Calculated properties

IrSn2 in Fm-3m | r²SCANh | lattice constant a 6.339 Å [experiment: a = 6.34 Å (fluorite, 298 K)]
Y2Ni2Te in P-6m2 | PBEsol | lattice constant a 3.983 Å | cell length c 7.810 Å | theoretical density 6.542 g/cc | average nearest-neighbor distance ⟨dNN⟩ 2.710 Å